First-principles data

When Cu6Hf2ZrAs6 in P-31m is calculated with SG4 (remark: doubtful: it includes the strain energy of another functional's geometry), the energy of mixing ΔE_mix (reference states: Cu2HfAs2 and Cu2ZrAs2, both in space group P-3m1) is 0.031 meV atom⁻¹.